Simulation summary

PBE predicts that Pt₂Ru₂GeSi₃ (Pm) has a cell volume of 118.1 Å³ and a number of formula units Z of 1.

PBEsol predicts that CsKH4N2 (Pm) has a cell volume of 128.3 Å³, a number of formula units Z of 1 and a volume per atom of 16.04 Å³.

r2SCAN+rVV10 predicts that CsRbHf4Zr4N10 (Pmc21) has a cell volume (40 atoms) of 544.4 Å³.

PET-OMat-S (machine-learned potential) gives LaNiAl3 (I4mm) a cell volume of 193.3 Å³ and a number of atoms in the cell of 10.

PBE gives KF (Fm-3m) a cell volume (8 atoms) of 158.8 Å³.

LDA predicts that HfZr₂WO₈ (P4̄m2) has a cell volume (Z = 1) of 123.9 Å³ and a volume per atom of 10.33 Å³.

r2SCAN gives Hf₄Sn₂N₃ (R3̄m) a cell volume (hexagonal axes, Z = 3) of 454.7 Å³.

r2SCAN gives Sn2SiGe5 (Cm) a cell volume of 404.5 Å³, a number of formula units Z of 2 and a volume per atom of 25.28 Å³.

r2SCAN predicts that ZrTi₃C₂Se₂ (P3m1) has a cell volume of 113.8 Å³ and a number of formula units Z of 1.

MACE-MPA-0 (machine-learned potential) gives V4Ni4SnSi3 (P-43m) a cell volume of 174.1 Å³, a number of formula units Z of 1 and a volume per atom of 14.50 Å³.

B3LYP gives LiAlSi2O6 (C2/c) a cell volume (40 atoms) of 397.6 Å³.

r2SCAN gives Mg₄Au₃Pb (R3̄m) a cell volume (hexagonal axes, Z = 3) of 460.2 Å³.

r2SCAN+rVV10 predicts that TcO₃F (P2₁/c) has a cell volume (Z = 4) of 260.0 Å³.

PBEsol predicts that LaRu₂P₂ (I4/mmm) has a cell volume of 170.5 Å³ and a number of formula units Z of 2.

PET-OMat-S (machine-learned potential) gives AlBP2 (P3m1) a cell volume of 64.58 Å³ and a number of formula units Z of 1.

r2SCAN+U gives NiRh₃SbO₈ (R3̄m) a cell volume (hexagonal axes, Z = 3) of 454.4 Å³ and a volume per atom of 11.65 Å³.

LDA gives AlGaCl₆ (C2) a cell volume of 339.6 Å³ and a number of formula units Z of 2.

rev-vdW-DF2 predicts that PtIrSe₂IF (P1̄) has a cell volume of 294.8 Å³ and a number of atoms in the cell of 12.

r2SCAN gives Zr2N (I41/amd) a cell volume of 197.0 Å³ and a number of formula units Z of 4.

BEEF-vdW predicts that InVO₄ (I4₁/a) has a cell volume of 277.3 Å³ and a number of atoms in the cell of 24.

MACE-MPA-0 (machine-learned potential) predicts that Dy₃AlN (Pm3̄m) has a cell volume (Z = 1) of 109.2 Å³ and a volume per atom of 21.84 Å³.

PBEsol+D3(BJ) gives GaP a cell volume (8 atoms) of 156.8 Å³.

r2SCAN gives SrPtAs₂O₅ (Pnma) a cell volume (Z = 4) of 625.0 Å³.

r2SCANh gives NaBeP (P4/nmm) a cell volume (6 atoms) of 94.08 Å³.